Calculated properties

crystal & symmetry & theory & γel [mJ/(mol K²)] \\
\hline
trigonal BaYPd2Ga2 & P-3m1 & PBEsol+DMFT & 9.120 \\
hexagonal WNi3 & P6_3/mmc & PBEsol+DMFT & 9.796 \\